The point defect As_Si in SiN1.333 glass was studied in HSE06 (remark: this method failed its lab check in oxides; a learned potential made the glass), where its SD of the (+1/0) level above E_V over sites equals 0.48 eV, its SD of the (0/-1) level above E_V over sites equals 0.53 eV and its SD of the (+1/-1) level above E_V over sites equals 0.41 eV.
Within HSE06, C on Si's site in amorphous Al2SiO5 (remark: this method failed its lab check; a learned potential made the glass; HSE06 spreads holes too much in silica; the carrier often lies away from the defect) is found to have a SD of the (+1/0) level above E_V over sites of 0.26 eV.
The point defect Mg_Zn in ZnSnO3 glass was studied in HSE06 (remark: this method failed its lab check; a learned potential made the glass; the carrier often lies away from the defect), where its SD of the (+1/0) level above E_V over sites equals 0.19 eV.
Within HSE06, Al on Si's site in amorphous Si4O5N2 (remark: this method failed its lab check in oxides; a learned potential made the glass; HSE06 spreads holes too much in silica) is found to have a SD of the (0/-1) level above E_V over sites of 0.18 eV.
Within HSE06, the point defect S_O in Si2N2O glass (remark: this method failed its lab check in oxides; a learned potential made the glass; often metastable) is found to have a SD of the (+2/+1) level above E_V over sites of 0.61 eV and a SD of the (+2/0) level above E_V over sites of 0.36 eV.
The point defect Si_Ti in TiO2 glass was studied in HSE06 (remark: this method failed its lab check; a learned potential made the glass; the carrier often lies away from the defect), where its SD of the (0/-1) level above E_V over sites equals 0.08 eV and its SD of the (-1/-2) level above E_V over sites equals 0.07 eV.
Within HSE06, Sb on Nb's site in amorphous Nb2O5 (remark: this method failed its lab check; a learned potential made the glass; the carrier often lies away from the defect) is found to have a SD of the (+1/0) level above E_V over sites of 0.25 eV.
V on Si's site in amorphous SiO2 was studied in HSE06 (remark: this method failed its lab check; a learned potential made the glass; HSE06 spreads holes too much in silica), where its SD of the (+1/0) level above E_V over sites equals 0.08 eV and its SD of the (0/-1) level above E_V over sites equals 0.14 eV.
Sb on Al's site in amorphous Al2O3 was studied in HSE06 (remark: this method failed its lab check; a learned potential made the glass), where its SD of the (+2/+1) level above E_V over sites equals 0.37 eV, its SD of the (+1/0) level above E_V over sites equals 0.54 eV, its SD of the (0/-1) level above E_V over sites equals 0.30 eV and its SD of the (+2/0) level above E_V over sites equals 0.40 eV.
Ga on Si's site in amorphous Hf2Si2O5N2 was studied in HSE06 (remark: this method failed its lab check in oxides; a learned potential made the glass; the carrier often lies away from the defect), where its SD of the (0/-1) level above E_V over sites equals 0.26 eV, its SD of the (-1/-2) level above E_V over sites equals 0.40 eV and its SD of the (-2/-3) level above E_V over sites equals 0.46 eV.
Within HSE06, the point defect Li_Zr in ZrO2 glass (remark: this method failed its lab check; a learned potential made the glass) is found to have a SD of the (-1/-2) level above E_V over sites of 0.29 eV, a SD of the (-2/-3) level above E_V over sites of 0.14 eV and a SD of the (-1/-3) level above E_V over sites of 0.14 eV.
Within HSE06, the point defect Fe_Si in ZrSiO4 glass (remark: this method failed its lab check; a learned potential made the glass) is found to have a SD of the (0/-1) level above E_V over sites of 0.31 eV and a SD of the (-1/-2) level above E_V over sites of 0.34 eV.
Within HSE06, the point defect Ag_i in LaAlO3 glass (remark: this method failed its lab check; a learned potential made the glass) is found to have a SD of the (+2/+1) level above E_V over sites of 0.37 eV, a SD of the (+1/0) level above E_V over sites of 0.34 eV, a SD of the (0/-1) level above E_V over sites of 0.22 eV and a SD of the (+1/-1) level above E_V over sites of 0.25 eV.
The point defect B_Ge in GeO2 glass was studied in HSE06 (remark: this method failed its lab check; a learned potential made the glass), where its SD of the (0/-1) level above E_V over sites equals 0.37 eV.